formula  symmetry  functional  onset of direct absorption at 1 per μm [eV]  calculated onset above band gap [eV]  onset of direct absorption at 10 per μm [eV]  direct absorption at 589 nm [per μm]  efficiency of an ideal solar cell 0.5 μm thick by direct absorption [%]
Zn2Ni11O13  Immm, #71  r2SCAN+U shifted to the HSE06 gap  4.72  0.58  4.97  0.00  0.0